Task: estimate the r2SCAN+rVV10 result for C22H22Cl2CuN2O8S2 (space group #2).
Answer: field gradient Vzz (N) -4.82 ×10²¹ V/m², field gradient's asymmetry (N) 0.17, quadrupole coupling size (N) 2.38 MHz, highest NQR line (N) 1.89 MHz, field gradient Vzz (Cu) -10.7 ×10²¹ V/m² and field gradient's asymmetry (Cu) 0.12

Task: estimate the r2SCAN result for LuO6OsSr2 (space group #14).
Answer: sizes of spin moments (with spin-orbit coupling, Os) 1.31 μB

Task: estimate the r2SCAN result for Ge3Hf4Mo(101) surface (space group #140) (11.7 Å film).
Answer: mean distance to the nearest neighbour 2.688 Å, distance between the film's outermost nuclei 10.53 Å and shortest distance between two atoms 2.527 Å

Task: estimate the r2SCAN result for Au2Pd5Te (space group #139).
Answer: bulk modulus 158 GPa

Q: What does r2SCAN give for PtSn4-type IrSn4?
A: The mean Bader charge (Ir) is -1.33 e and the mean Bader charge (Sn) is 0.33 e.

Q: What does r2SCAN give for plutonium disulfide (space group #129)?
A: The largest spin moment within a sphere is 4.67 μB.

Q: What does HSE06 with spin–orbit coupling give for the Si/Si0.28125Ge0.71875 interface (substrate: Si(110))?
A: The electron barrier from the first layer into the second is 0.122 eV, the hole barrier from the first layer into the second is -0.776 eV, the calculated first layer's gap is 1.12 eV and the calculated second layer's gap is 0.469 eV.

Task: estimate the r2SCAN+rVV10 shifted to the HSE06 gap result for AgBr6NpTl (space group #163).
Answer: refractive index at 589 nm (across c) 2.30 and refractive index at 589 nm (along c) 2.27